LAK predicts that L12 Ti3Al in Pm-3m has a volume of the unit cell of 68.65 Å³ and a number of atoms in the cell of 4.

r²SCAN predicts that tetragonal PrIr2Zn9 in #141 has a unit cell volume (Z = 4) of 757.0 Å³.